First-principles data

When thulium(III) iodide (C2/m, No. 12) is calculated with r2SCAN+rVV10, the electron band mass is 0.77 m_e.
When SbSe6IF6 (P2/c, No. 13) is calculated with HSE06 hybrid DFT, the calculated energy gap is 2.3 eV.
When niobium monosulfide (P-6m2, No. 187) is calculated with r2SCAN meta-GGA, the main component Vzz of the EFG tensor at Nb is 3.37 ×10²¹ V/m², the EFG asymmetry (Nb) is 0.00, the absolute value of the nuclear quadrupole coupling constant of niobium is 26.1 MHz, the max. NQR freq. (Nb) is 4.35 MHz, the main component Vzz of the EFG tensor at S is 0.89 ×10²¹ V/m² and the EFG asymmetry (S) is 0.00.
We ran r2SCAN+rVV10 on BGGSe (P1, No. 1) (at a temperature of 600 K) and found that its grain-interior phonon thermal conductivity parallel to a at 100 nm grain size is 0.43 W/(m·K), its lattice thermal conductivity along the b axis within a single 100 nm grain is 0.44 W/(m·K) and its lattice contribution to the thermal conductivity along c within one grain of size 100 nm is 0.42 W/(m·K).
We ran HSE06 with spin–orbit coupling on p-type carriers in C12H12F4O8Zn (P-1, No. 2) (remark: The holes are so heavy that they may hop rather than move in bands, which the calculation assumes) and found that its thermopower S with 1e+18 carriers/cm³ at 600 K is 741 uV/K, its thermopower S with 1e+19 carriers/cm³ at 600 K is 543 uV/K, its thermopower S with 1e+20 carriers/cm³ at 600 K is 344 uV/K and its thermopower S with 1e+21 carriers/cm³ at 600 K is 132 uV/K.
We ran DD-RSH-CAM on the V_O defect in BaZn3Sn4O12 (Im-3, No. 204) (remark: further charges may be stable) and found that its (2+/+) CTL above the VBM is 3.58 eV, its (2+/+) CTL below the CBM is 0.52 eV, its (+/0) CTL above the VBM is 3.59 eV and its donor ionization energy (+/0) is 0.51 eV.
We ran DFT (PBEsol) on ZnCl2 (Pnnm) and found that its calculated Eg^dir is 3.199 eV.
When Zr6TaRh5 (Immm) is calculated with r2SCAN meta-GGA, the total DOS at the Fermi energy calculated with SOC is 0.76 per eV per atom and the E_coh with spin-orbit coupling is 6.26 eV/atom.
When Nb2Fe3Cu (P63/mmc, No. 194) is calculated with r2SCAN meta-GGA, the imaginary dielectric function ε2 (interband only) at 0.5 eV is 111, the imaginary dielectric function ε2 (interband only) at 0.75 eV is 81, the imaginary dielectric function ε2 (interband only) at 1 eV is 60, the imaginary dielectric function ε2 (interband only) at 1.25 eV is 46, the imaginary dielectric function ε2 (interband only) at 1.5 eV is 38 and the imaginary dielectric function ε2 (interband only) at 2 eV is 30.
When the (110) surface plane of SrZn2F6 (C2/m, No. 12) (F termination above F and Zn) is calculated with r2SCAN meta-GGA, the mean in-plane tensile surface stress is 0.7 N/m.
We ran r2SCAN+U on Rb4PuF10 (C2/m) and found that its absolute local spin moment on Pu including SOC is 2.63 μ_B.
When L12 PdAu3 (Pm-3m, No. 221) is calculated with B3LYP, the unit-cell parameter a is 4.164 Å.
When Rb2GeBr2Cl4 (I4/mmm) is calculated with r2SCAN+rVV10, the band center ε_4p − E_VBM of occupied Br states is -1.24 eV, the Cl 3p orbital occupancy per atom is 5.5 and the band center ε_3p − E_VBM of occupied Cl states is -1.86 eV.
When Pd2Rh2Ni (Cm, No. 8) is calculated with DFT (PBEsol), the net magnetization is 0.2 μB/atom.
When KLaTe4 (P4/nbm) is calculated with PET-OMat-S (machine-learned potential), the C44 is 8.04 GPa, the Poisson's ratio from the Hill-averaged bulk and shear moduli is 0.271, the longitudinal acoustic velocity (polycrystalline average) is 2.805 km/s, the transverse sound velocity vt of the polycrystalline aggregate is 1.572 km/s and the elastic-constant Debye temperature TD is 155.9 K.
We ran HSE06 hybrid DFT on electrons trapped by the film itself in amorphous Sr20Ti20O60 (site average) (remark: this method failed its lab check; a learned potential made the glass) and found that its defect U_eff, charge state -1 is 1.06 eV.
We ran r2SCAN+U on SnWF6 (C2/c) and found that its Sn 5s orbital occupancy per atom is 1.8, its band center ε_5s − E_VBM of occupied Sn states is -3.95 eV, its Sn 5p orbital occupancy per atom is 0.7, its band center ε_5p − E_VBM of occupied Sn states is -5.05 eV, its W 5d orbital occupancy per atom is 3.3 and its band center ε_5d − E_VBM of occupied W states is -4.07 eV.
We ran r2SCAN+U on Ti4Ge(PO4)6 (R3) and found that its energy above the convex hull is 0.0 meV atom⁻¹ and its density ρ is 3.03 g/cm³.
We ran r2SCAN meta-GGA on the (210) surface plane of Sr3LaO4 (Pm-3m, No. 221) and found that its surface energy σ is 0.8 J m-2.
We ran r2SCAN meta-GGA on Gd4Ni6Al23 (C2/m, No. 12) and found that its elastic modulus c44 is 89.7 GPa, its elastic modulus c55 is 72.6 GPa, its elastic modulus c66 is 82.5 GPa, its elastic modulus c15 is -2.4 GPa, its elastic modulus c25 is 2.3 GPa and its elastic modulus c35 is 4.5 GPa.
When La5Ga2Bi2 (Cmce, No. 64) is calculated with r2SCAN+rVV10, the mean Bader charge on lanthanum atoms is 1.32 e, the mean Bader charge on gallium atoms is -1.68 e and the mean Bader charge on bismuth atoms is -1.61 e.
We ran r2SCAN+rVV10 with HSE06 band edges on the Cr_In defect in ZB indium arsenide and found that its zero-phonon line energy E_ZPL for capture of an electron by the defect with charge +1 is 0.27 eV, its Franck–Condon shift for electron capture at charge +1 is 0.17 eV, its average phonon energy for electron capture in charge state +1 is 19 meV, its Huang–Rhys factor (lower bound) for electron capture in the +1 charge state is 8.9 and its classical electron capture barrier ΔEb (initial charge +1) is 0.02 eV.
We ran r2SCAN meta-GGA on B3AsO6 (C2, No. 5) and found that its elastic modulus c44 is 22.7 GPa, its elastic modulus c55 is 72.2 GPa, its elastic modulus c66 is 89.7 GPa, its elastic modulus c15 is -37.1 GPa, its elastic modulus c25 is 10.3 GPa and its elastic modulus c35 is -38.7 GPa.
We ran r2SCAN with HSE06 band edges on Mn on In's site in InAlN2 (Pna21) and found that its number of unpaired electrons in the +2 charge state is 2, its number of unpaired electrons in the +1 charge state is 3, its number of unpaired electrons in the 0 charge state is 4 and its number of unpaired electrons in the -1 charge state is 5.
When Ba2Rh3AuSn4 (P-4m2) is calculated with r2SCAN meta-GGA, the PDOS(EF) of barium 5d orbitals per eV per atom of Ba is 0.55, the PDOS(EF) of rhodium 4d orbitals per eV per atom of Rh is 0.70, the PDOS(EF) of gold 5d orbitals per eV per atom of Au is 0.12, the PDOS(EF) of tin 5s orbitals per eV per atom of Sn is 0.056 and the PDOS(EF) of tin 5p orbitals per eV per atom of Sn is 0.56.
We ran r2SCAN meta-GGA on a neutral S vacancy in Ag2TeS3 (Cc) (site 4a at 0.26 0.46 0.68, S-rich) and found that its formation energy before geometry optimization is 1.37 eV and its net magnetic moment change Δμ is 0.0 μ_B.
When V2Si2O7 (P-1) is calculated with r2SCAN+U, the average vanadium spin moment with its induced spin polarisation included is 2 μ_B.
When YAg2GaS4 (I-4, No. 82) (at the lattice parameters of ScAg2GaS4) is calculated with DFT (PBEsol) (remark: without LO-TO splitting), the maximum zone-center phonon frequency (no LO-TO splitting) is 362 cm^-1.
We ran r2SCAN meta-GGA on MgFeNi2C (P4/mmm, No. 123) and found that its net magnetization is 0.0 μB/atom.
When Ca2PtBi (P4/mmm, No. 123) is calculated with r2SCAN+rVV10, the plasma frequency is 6.23 eV, the rms electron group velocity at EF is 11.4 ×10⁵ m/s, the bulk resistivity × electron mean free path is 15.2 ×10⁻¹⁶ Ω m², the minimum plasma energy ħω_p is 3.28 eV, the maximum Drude plasma frequency is 7.26 eV and the ρ0λ along the best axis is 11.3 ×10⁻¹⁶ Ω m².
When MnCoP (Pnma, No. 62) is calculated with r2SCAN meta-GGA, the interband ε2 averaged over 800–2500 nm is 32.
When the In_Ag defect in AgIn3P2Te2 (P-4m2, No. 115) (under the most favorable growth conditions for the defect) is calculated with r2SCAN+rVV10 with HSE06 band edges (remark: further charges may be stable), the energy of defect formation with the Fermi level at the gap centre is 0.51 eV.